DFT-r2SCAN run on Sc₂GeO₅ in #15 finished: strongest infrared line = 597 cm-1, strongest infrared line's intensity = 1262 km/mol, total infrared intensity = 7288 km/mol, highest polar longitudinal frequency = 870 cm-1
r²SCAN+rVV10 with HSE06 band edges run on single-layer arsenene supported on titanium carbide (100) (remark: this method failed a lab check: a barrier's change between two contacts, against spectra) finished: electron barrier = 0.706 eV, hole barrier = 1.399 eV
r²SCAN+rVV10 run on defect chalcopyrite ZnGa2Te4 in I-4, (001) surface, ending in half a plane of Ga over 2 Te, from the bulk band edges finished: surface ionization energy = 5.11 eV
DFT-HSE06 run on ordered GeSe₀.₅S₁.₅ in #8, (401̄) surface plane, S-terminated, with Se beneath, from the bulk band edges finished: surface ionization energy = 6.78 eV
rev-vdW-DF2 run on Cu₂SbTe in #38 finished: volume = 21.7 Å³/atom
r²SCAN+rVV10 run on R3̄ zinc metatitanate (0001)/F4̄3m gallium antimonide (111)A finished: work of separation = 0.925 J/m², shortest distance across = 2.05 Å, interface dipole = -0.384 eV
r²SCAN+rVV10 with HSE06 band edges run on CdSc2Se4 in Fd-3m, interstitial Sc (remark: further charges may be stable) finished: transition level above valence band (+3/+2) = 1.02 eV, transition level below conduction band (+3/+2) = 0.34 eV, transition level above valence band (+2/+1) = 1.14 eV, transition level below conduction band (+2/+1) = 0.22 eV
r²SCAN+U+rVV10 run on MnCeI₆ in #162 finished: mean spins with what they induce (Mn) = 5 μB
DFT-r2SCAN run on double perovskite IrCeSr₂O₆ finished: resistivity times mean free path along worst axis = 313 ×10⁻¹⁶ Ω m², spin polarisation of current = -100 %
r²SCAN+rVV10 run on HgZnSe2 in Pnma finished: calculated least direct gap = 0.69 eV, calculated band gap with spin-orbit coupling = 0.68 eV
DFT-r2SCAN run on MgTaRhIr in F-43m finished: electrons per atom (filled shells, Ta 5d) = 3.9, band centre from the Fermi level (filled shells, Ta 5d) = -3.86 eV, electrons per atom (filled shells, Rh 4d) = 8.5, band centre from the Fermi level (filled shells, Rh 4d) = -3.41 eV, electrons per atom (filled shells, Ir 5d) = 8.1, band centre from the Fermi level (filled shells, Ir 5d) = -3.78 eV
r²SCAN with HSE06 band edges run on WZnO₄ in #13, Cr-for-Zn substitution (Cr_{Zn}) (remark: further charges may be stable) finished: emission width at 300 K (electron capture at charge +2) = 0.63 eV
HSE06@PBE run on PbCl₂, (001)-oriented slab, about 9 Å thick, with fluorine in place of the outermost chlorine finished: ionization potential = 7.12 eV
DFT-r2SCAN run on Sr2AuIn3 in Cm finished: bulk modulus = 46 GPa
DFT-HSE06 run on C₁₂H₁₀Cl₂N₂S₂ in #9 finished: calculated least direct gap = 3.41 eV, calculated band gap with spin-orbit coupling = 3.38 eV
DFT-r2SCAN run on TiNbB4 in P6/mmm, (0001) surface finished: adsorption energy of whole NH3 in r2SCAN = -1.05 eV
SevenNet-l3i5 (machine-learned potential) run on Ag2Cu3AuI8 in C2 finished: volume = 35.8 Å³/atom
r²SCAN with spin–orbit coupling run on Al₃YN₄ in #8, hole carriers finished: Seebeck coefficient at 900 K (doping 1e+18 per cm³) = 789 μV/K, Seebeck coefficient at 900 K (doping 1e+19 per cm³) = 591 μV/K, Seebeck coefficient at 900 K (doping 1e+20 per cm³) = 392 μV/K, Seebeck coefficient at 900 K (doping 1e+21 per cm³) = 197 μV/K
DFT-r2SCAN run on Cd₈Pt₄Ca₃ in #225 finished: mean Bader charge (Ca) = 1.40 e, mean Bader charge (Pt) = -1.31 e, mean Bader charge (Cd) = 0.13 e
the Boltzmann equation for a metal (on r²SCAN's electron-phonon coupling, with PBEsol's spin-orbit correction) run on GaHf₂ in #140 finished: mean free path of electrons at 300 K in r2SCAN, with any correction for spin-orbit coupling = 3.4 nm, phonon-limited resistivity at 300 K in r2SCAN, with any correction for spin-orbit coupling = 38.38 μΩ cm, resistivity at 300 K of a square wire 8 nm wide in r2SCAN, with any correction for spin-orbit coupling = 27.5 μΩ cm, Drude lifetime of the electrons at 300 K in r2SCAN, with any correction for spin-orbit coupling = 7.6 fs, ratio of the highest to the lowest resistivity by direction = 2.73, phonon-limited resistivity at 300 K along the best direction = 22.15 μΩ cm
DFT (LDA) run on InCoSi in #11, +2% equibiaxial strain in (010) finished: density of states within about 0.2 eV of the Fermi level = 0.543 states/eV per atom
r²SCAN+rVV10 run on PbBa₃Se₄ in #221 finished: calculated band gap = 1.87 eV
r²SCAN+rVV10 run on OsAg₃I₂Br₆ in #12 finished: electrons per atom (filled shells, Br 4p) = 5.3, band centre from the Fermi level (filled shells, Br 4p) = -3.13 eV
r²SCAN+U run on MnCrP₂O₈ in #11 finished: mean on site force constant (Mn) = 311 N/m, mean on site force constant (Cr) = 340 N/m, mean on site force constant (P) = 972 N/m, mean on site force constant (O) = 354 N/m